Formula; Space group; System; Functional; Remark; Result
SrTeSe2; Pm; holes; HSE06 + spin-orbit coupling; -; "Seebeck coefficient at 300 K and a carrier concentration of 1e+18 cm⁻³ 428 uV/K; Seebeck coefficient at 300 K and a carrier concentration of 1e+19 cm⁻³ 236 uV/K; Seebeck coefficient at 300 K and a carrier concentration of 1e+20 cm⁻³ 97 uV/K; Seebeck coefficient at 300 K and a carrier concentration of 1e+21 cm⁻³ 33 uV/K"
Al₅O₃N₃; Pmm2; valence-band holes; HSE06 + spin-orbit coupling; -; "Seebeck coefficient at 300 K and a carrier concentration of 1e+18 cm⁻³ 728 uV/K; Seebeck coefficient at 300 K and a carrier concentration of 1e+19 cm⁻³ 529 uV/K; Seebeck coefficient at 300 K and a carrier concentration of 1e+20 cm⁻³ 329 uV/K; Seebeck coefficient at 300 K and a carrier concentration of 1e+21 cm⁻³ 119 uV/K"
Ruddlesden-Popper Ba₂ZrO₄; I4/mmm; electrons in the conduction band; HSE06 + spin-orbit coupling; -; "Seebeck coefficient at 300 K and a carrier concentration of 1e+18 cm⁻³ -516 uV/K; Seebeck coefficient at 300 K and a carrier concentration of 1e+19 cm⁻³ -318 uV/K; Seebeck coefficient at 300 K and a carrier concentration of 1e+20 cm⁻³ -127 uV/K; Seebeck coefficient at 300 K and a carrier concentration of 1e+21 cm⁻³ -20 uV/K"
Sr₆YSc(BO₃)₆; R-3; valence-band holes; HSE06 + spin-orbit coupling; The holes are so heavy that they may hop rather than move in bands, which the calculation assumes; "Seebeck coefficient at 300 K and a carrier concentration of 1e+18 cm⁻³ 778 uV/K; Seebeck coefficient at 300 K and a carrier concentration of 1e+19 cm⁻³ 579 uV/K; Seebeck coefficient at 300 K and a carrier concentration of 1e+20 cm⁻³ 380 uV/K; Seebeck coefficient at 300 K and a carrier concentration of 1e+21 cm⁻³ 178 uV/K"
O3-NaRhO₂; -; electrons in the conduction band; r2SCAN + spin-orbit coupling; -; "Seebeck coefficient at 300 K and a carrier concentration of 1e+18 cm⁻³ -645 uV/K; Seebeck coefficient at 300 K and a carrier concentration of 1e+19 cm⁻³ -447 uV/K; Seebeck coefficient at 300 K and a carrier concentration of 1e+20 cm⁻³ -254 uV/K; Seebeck coefficient at 300 K and a carrier concentration of 1e+21 cm⁻³ -95 uV/K"
B-V2O5; C2/c; holes; r2SCAN + spin-orbit coupling; -; "Seebeck coefficient at 300 K and a carrier concentration of 1e+18 cm⁻³ 642 uV/K; Seebeck coefficient at 300 K and a carrier concentration of 1e+19 cm⁻³ 444 uV/K; Seebeck coefficient at 300 K and a carrier concentration of 1e+20 cm⁻³ 251 uV/K; Seebeck coefficient at 300 K and a carrier concentration of 1e+21 cm⁻³ 88 uV/K"
AcOBr; P4/nmm; valence-band holes; r2SCAN + spin-orbit coupling; -; "Seebeck coefficient at 300 K and a carrier concentration of 1e+18 cm⁻³ 501 uV/K; Seebeck coefficient at 300 K and a carrier concentration of 1e+19 cm⁻³ 309 uV/K; Seebeck coefficient at 300 K and a carrier concentration of 1e+20 cm⁻³ 158 uV/K; Seebeck coefficient at 300 K and a carrier concentration of 1e+21 cm⁻³ 94 uV/K"
SrMoO₄; Cmcm; valence-band holes; HSE06 + spin-orbit coupling; -; "Seebeck coefficient at 300 K and a carrier concentration of 1e+18 cm⁻³ 708 uV/K; Seebeck coefficient at 300 K and a carrier concentration of 1e+19 cm⁻³ 510 uV/K; Seebeck coefficient at 300 K and a carrier concentration of 1e+20 cm⁻³ 315 uV/K; Seebeck coefficient at 300 K and a carrier concentration of 1e+21 cm⁻³ 146 uV/K"
cubic double perovskite Sr₂ZnWO₆; -; electrons in the conduction band; HSE06 + spin-orbit coupling; -; "Seebeck coefficient at 300 K and a carrier concentration of 1e+18 cm⁻³ -722 uV/K; Seebeck coefficient at 300 K and a carrier concentration of 1e+19 cm⁻³ -524 uV/K; Seebeck coefficient at 300 K and a carrier concentration of 1e+20 cm⁻³ -328 uV/K; Seebeck coefficient at 300 K and a carrier concentration of 1e+21 cm⁻³ -149 uV/K"
BaGe7P12; R-3; electrons; r2SCAN + spin-orbit coupling; The undoped crystal's own electrons and holes change the coefficient by 10 μV/K or more up to 10¹⁸ per cm³ at 900 K, and the second set's often at heavier doping and lower temperature too. Those values hang on the gap, and on giving electrons and holes the same relaxation time. r2SCAN usually makes a gap too narrow. HSE06 gives these bands a gap of 1.62 eV; "Seebeck coefficient at 300 K and a carrier concentration of 1e+18 cm⁻³ -657 uV/K; Seebeck coefficient at 300 K and a carrier concentration of 1e+19 cm⁻³ -459 uV/K; Seebeck coefficient at 300 K and a carrier concentration of 1e+20 cm⁻³ -262 uV/K; Seebeck coefficient at 300 K and a carrier concentration of 1e+21 cm⁻³ -76 uV/K"
Ca2SnO4; Cmce; electrons; r2SCAN + spin-orbit coupling; -; "Seebeck coefficient at 300 K and a carrier concentration of 1e+18 cm⁻³ -387 uV/K; Seebeck coefficient at 300 K and a carrier concentration of 1e+19 cm⁻³ -198 uV/K; Seebeck coefficient at 300 K and a carrier concentration of 1e+20 cm⁻³ -61 uV/K"
CuScSb₂S₅; Cmc2₁; electrons in the conduction band; r2SCAN + spin-orbit coupling; The undoped crystal's own electrons and holes change the coefficient by 10 μV/K or more up to 10¹⁸ per cm³ at 900 K, and the second set's often at heavier doping and lower temperature too. Those values hang on the gap, and on giving electrons and holes the same relaxation time. r2SCAN usually makes a gap too narrow. HSE06 gives these bands a gap of 1.53 eV; "Seebeck coefficient at 300 K and a carrier concentration of 1e+18 cm⁻³ -397 uV/K; Seebeck coefficient at 300 K and a carrier concentration of 1e+19 cm⁻³ -207 uV/K; Seebeck coefficient at 300 K and a carrier concentration of 1e+20 cm⁻³ -72 uV/K; Seebeck coefficient at 300 K and a carrier concentration of 1e+21 cm⁻³ -37 uV/K"